Formula & Space group & System & Theory & Sommerfeld coefficient γ [mJ/(mol K²)] \\
\hline
Ti2Nb4C3 & P-3m1 & - & PBEsol+DMFT & 22.041 \\
InNi$_{2}$CoSb & P$\bar{6}$m2 & +1.5% uniaxial strain along [1-100] & PBEsol+DMFT & 17.335 \\
AlMoOF$_{2}$ & P4/mmm & on the lattice of MoInOF2 & PBEsol+DMFT & 31.220 \\
Sn$_{3}$VHfS$_{10}$ & P3m1 & - & PBEsol+DMFT & 58.02 \\
VWMo$_{2}$Se$_{5}$Te$_{3}$ & Pm & at 6 GPa & PBEsol+DMFT & 12.02 \\
InNi$_{4}$Zr & F$\bar{4}$3m & - & PBEsol+DMFT & 18.432 \\
RuCo2Pt5Ni2 & P2/m & - & PBEsol+DMFT & 119.5 \\
La2Rh3Au & R-3m & - & PBEsol+DMFT & 12.270 \\
TiRbBr$_{3}$ & P6$_{3}$/mmc & - & PBEsol+DMFT & 63.70 \\
VWSe2Te2 & P3m1 & - & PBEsol+DMFT & 21.486 \\
Ag4Co & Ibam & +1.5% uniaxial strain along [100], other dimensions held & PBEsol+DMFT & 104.45 \\
Ti2S & P63/mmc & - & PBEsol+DMFT & 5.391 \\
Ni$_{2}$Fe$_{3}$Mn$_{2}$ & I4mm & - & PBEsol+DMFT & 67.067 \\
Co$_{2}$BaSi$_{2}$ & - & (101) surface slab, about 11 Å thick (on the ordered crystal's own axes), with Ge for the outermost Si & PBEsol+DMFT & 16.040 \\
1T-Nb$_{2}$CS$_{2}$ & - & - & PBEsol+DMFT & 3.305 \\
IrCoSb$_{2}$O$_{8}$ & P$\bar{1}$ & -1.5% biaxial strain in the (010) plane & PBEsol+DMFT & 13.54 \\
TiZnSb & P4/nmm & - & PBEsol+DMFT & 9.396 \\
Cu$_{2}$Ni$_{3}$Co & P$\bar{3}$m1 & - & PBEsol+DMFT & 123.24 \\
AgCuO$_{2}$ & I4$_{1}$22 & - & PBEsol+DMFT & 11.172 \\
Cu$_{4}$CoHf & F$\bar{4}$3m & - & PBEsol+DMFT & 24.684 \\
IrCo$_{3}$Na$_{4}$Te$_{8}$ & R$\bar{3}$m & - & PBEsol+DMFT & 13.50 \\
In$_{2}$Co$_{2}$LaB & P4/mmm & - & PBEsol+DMFT & 34.038 \\
Ti2VB2 & P4/mbm & - & PBEsol+DMFT & 15.765 \\
W$_{3}$VCN$_{3}$ & P3m1 & - & PBEsol+DMFT & 8.528 \\